Rb3La(O2)3 [P-62m] by HSE => volume of the conventional unit cell 230.5 Å³, number of atoms in the cell 10
Ca2Al2O5 [Ima2] by HSE => cell volume 406.1 Å³, number of formula units Z 4